Calculated properties

| Formula | Symmetry | System | Functional | Volume [Å³ per atom] |
|---|---|---|---|---|
| Mo₃VS₇Se | Cm | uniaxially strained by -2% along [001] | HSE06+D3(BJ) | 16 |
| InZn₂Ca₆ | P6̄2m | - | r2SCAN+rVV10 | 31 |
| Ca2CdOsO6 | R3 | - | r2SCAN meta-GGA | 13 |
| YNa₂RbCl₆ | R3 | - | r2SCAN+rVV10 | 28 |